Simulation summary

yttrium molybdenum oxide Y<sub>2</sub>Mo<sub>2</sub>O<sub>7</sub> (space group I4<sub>1</sub>/a, tetragonal) by r²SCAN+U -> lattice vibrational free energy at 50 K 64 meV per atom, lattice vibrational free energy at 100 K 62 meV per atom, lattice vibrational free energy at 200 K 53 meV per atom, lattice vibrational free energy at 298 K 36 meV per atom, lattice vibrational free energy at 600 K -52 meV per atom, lattice vibrational free energy at 1000 K -225 meV per atom
strontium aluminum nitride Sr<sub>3</sub>Al<sub>3</sub>N<sub>5</sub> (space group P-1, triclinic) by r2SCAN -> lattice vibrational free energy at 50 K 70 meV per atom, lattice vibrational free energy at 100 K 68 meV per atom, lattice vibrational free energy at 200 K 59 meV per atom, lattice vibrational free energy at 298 K 43 meV per atom, lattice vibrational free energy at 600 K -42 meV per atom, lattice vibrational free energy at 1000 K -209 meV per atom
Sm2Zr2O7 (space group Fd-3m) by r2SCAN -> lattice vibrational free energy at 50 K 59 meV per atom, lattice vibrational free energy at 100 K 57 meV per atom, lattice vibrational free energy at 200 K 46 meV per atom, lattice vibrational free energy at 298 K 26 meV per atom, lattice vibrational free energy at 600 K -70 meV per atom, lattice vibrational free energy at 1000 K -254 meV per atom
Ba<sub>2</sub>VO<sub>9</sub>P<sub>2</sub> (space group C2/c, monoclinic) by r²SCAN+U -> lattice vibrational free energy at 50 K 82 meV per atom, lattice vibrational free energy at 100 K 80 meV per atom, lattice vibrational free energy at 200 K 69 meV per atom, lattice vibrational free energy at 298 K 51 meV per atom, lattice vibrational free energy at 600 K -37 meV per atom, lattice vibrational free energy at 1000 K -205 meV per atom
BaRh2B2 (space group I4/mmm) by r2SCAN -> lattice vibrational free energy at 50 K 53 meV per atom, lattice vibrational free energy at 100 K 50 meV per atom, lattice vibrational free energy at 200 K 36 meV per atom, lattice vibrational free energy at 298 K 13 meV per atom, lattice vibrational free energy at 600 K -95 meV per atom, lattice vibrational free energy at 1000 K -295 meV per atom
Zr<sub>6</sub>Co<sub>23</sub> intermetallic (space group Fm-3m, cubic) by r2SCAN -> lattice vibrational free energy at 50 K 36 meV per atom, lattice vibrational free energy at 100 K 34 meV per atom, lattice vibrational free energy at 200 K 20 meV per atom, lattice vibrational free energy at 298 K -5 meV per atom, lattice vibrational free energy at 600 K -123 meV per atom, lattice vibrational free energy at 1000 K -339 meV per atom
zinc iron aluminum oxide Zn<sub>2</sub>FeAl<sub>3</sub>O<sub>8</sub> (space group R-3m, rhombohedral) by r²SCAN+U -> lattice vibrational free energy at 50 K 79 meV per atom, lattice vibrational free energy at 100 K 78 meV per atom, lattice vibrational free energy at 200 K 73 meV per atom, lattice vibrational free energy at 298 K 62 meV per atom, lattice vibrational free energy at 600 K -7 meV per atom, lattice vibrational free energy at 1000 K -152 meV per atom
Ti<sub>3</sub>SiO (space group Cmcm, orthorhombic) by r2SCAN -> lattice vibrational free energy at 50 K 57 meV per atom, lattice vibrational free energy at 100 K 56 meV per atom, lattice vibrational free energy at 200 K 49 meV per atom, lattice vibrational free energy at 298 K 33 meV per atom, lattice vibrational free energy at 600 K -54 meV per atom, lattice vibrational free energy at 1000 K -226 meV per atom
CrSnO<sub>4</sub>B (space group Pnma, orthorhombic) by r²SCAN+U -> lattice vibrational free energy at 50 K 89 meV per atom, lattice vibrational free energy at 100 K 88 meV per atom, lattice vibrational free energy at 200 K 81 meV per atom, lattice vibrational free energy at 298 K 67 meV per atom, lattice vibrational free energy at 600 K -6 meV per atom, lattice vibrational free energy at 1000 K -155 meV per atom
TaRhSn (space group F-43m) by r2SCAN -> lattice vibrational free energy at 50 K 30 meV per atom, lattice vibrational free energy at 100 K 26 meV per atom, lattice vibrational free energy at 200 K 8 meV per atom, lattice vibrational free energy at 298 K -22 meV per atom, lattice vibrational free energy at 600 K -156 meV per atom, lattice vibrational free energy at 1000 K -393 meV per atom
barium bismuth iron sulfide Ba<sub>2</sub>BiFeS<sub>5</sub> (space group Pnma, orthorhombic) by r²SCAN+rVV10 -> lattice vibrational free energy at 50 K 30 meV per atom, lattice vibrational free energy at 100 K 26 meV per atom, lattice vibrational free energy at 200 K 4 meV per atom, lattice vibrational free energy at 298 K -28 meV per atom, lattice vibrational free energy at 600 K -169 meV per atom, lattice vibrational free energy at 1000 K -415 meV per atom
BaZr4(PO4)6 (space group R-3) by r2SCAN -> lattice vibrational free energy at 50 K 90 meV per atom, lattice vibrational free energy at 100 K 88 meV per atom, lattice vibrational free energy at 200 K 79 meV per atom, lattice vibrational free energy at 298 K 64 meV per atom, lattice vibrational free energy at 600 K -15 meV per atom, lattice vibrational free energy at 1000 K -170 meV per atom
palladium boride Pd<sub>2</sub>B (space group Pnnm, orthorhombic) by r2SCAN -> lattice vibrational free energy at 50 K 48 meV per atom, lattice vibrational free energy at 100 K 45 meV per atom, lattice vibrational free energy at 200 K 29 meV per atom, lattice vibrational free energy at 298 K 4 meV per atom, lattice vibrational free energy at 600 K -111 meV per atom, lattice vibrational free energy at 1000 K -322 meV per atom
CuGeSiP<sub>3</sub> (space group Cm, monoclinic) by r2SCAN -> lattice vibrational free energy at 50 K 51 meV per atom, lattice vibrational free energy at 100 K 49 meV per atom, lattice vibrational free energy at 200 K 38 meV per atom, lattice vibrational free energy at 298 K 17 meV per atom, lattice vibrational free energy at 600 K -84 meV per atom, lattice vibrational free energy at 1000 K -275 meV per atom
Ca2MnGeO6 (space group P21/c) by r²SCAN+U -> lattice vibrational free energy at 50 K 68 meV per atom, lattice vibrational free energy at 100 K 67 meV per atom, lattice vibrational free energy at 200 K 60 meV per atom, lattice vibrational free energy at 298 K 46 meV per atom, lattice vibrational free energy at 600 K -32 meV per atom, lattice vibrational free energy at 1000 K -193 meV per atom
RbGeIO<sub>6</sub> (space group P312, trigonal) by r2SCAN -> lattice vibrational free energy at 50 K 72 meV per atom, lattice vibrational free energy at 100 K 70 meV per atom, lattice vibrational free energy at 200 K 60 meV per atom, lattice vibrational free energy at 298 K 43 meV per atom, lattice vibrational free energy at 600 K -43 meV per atom, lattice vibrational free energy at 1000 K -211 meV per atom